According to rVV10, C4H4O2 (P21) (at 0.5 GPa) (remark: doubtful: two programs disagree under rVV10) has a harmonic average of the effective mass of holes over crystal directions of 3.037 m0.

According to MACE-MPA-0 (machine-learned potential), TeO3 (R-3c) (-3% biaxial strain in the (11-20) plane) has a strain-induced change in total energy of 20.94 meV/atom and a mean in-plane stress σ∥ (positive = tensile) of -9.607 GPa.